## RhHgPb [P4/mbm]
PBEsol, quasi-harmonic to first order, at constant pressure results
constant-pressure heat capacity at room temperature calculated with PBEsol: 75.9 J/(mol K)

## La$_{2}$Yb$_{2}$Sb$_{3}$ [I2$_{1}$3]
PBEsol, quasi-harmonic to first order, at constant pressure, with the electrons' part, if any results
constant-pressure heat capacity at room temperature calculated with PBEsol: 179.9 J/(mol K)